Simulation summary

crystal, method, result
"CoSi2 on Si, type B, 1/3 B in plane 0, doped to 2.05 × 10²⁰ cm⁻³", LDA, interfacial work of separation 3.35 J m-2; penetration of E_F into the bands of the slab 0.00 eV; log10 of the n-type specific contact resistance -8.62 Ω cm²; log10 of the p-type specific contact resistance -9.01 Ω cm²
Au on 2-plane ZnS on GaP(110), DFT-PBEsol, interfacial work of separation 1.26 J m-2; index of interface behaviour S 0.23